{"formula": "FeCl2", "sg": "R-3m", "xc": "r2SCAN+rVV10", "unit cell volume (hexagonal axes) [Å³]": 190.1, "number of atoms in the cell": 9}
{"formula": "VWN2", "sg": "P4/mmm, No. 123", "xc": "MACE-MPA-0 (machine-learned potential)", "conventional cell volume (Z = 1) [Å³]": 37.27}
{"formula": "Hf2Ta3V2C7", "sg": "R3m, No. 160", "xc": "PBEsol", "volume of the conventional unit cell (hexagonal axes, Z = 3) [Å³]": 448.2}
{"formula": "EuCd2P2", "sg": "P-3m1", "xc": "SevenNet-0 (machine-learned potential)", "volume of the unit cell [Å³]": 118.0, "number of atoms in the cell": 5}